{"formula": "V2RuB2", "sg": "P4/mbm", "xc": "DFT (r2SCAN)", "bulk elastic modulus [GPa]": 295}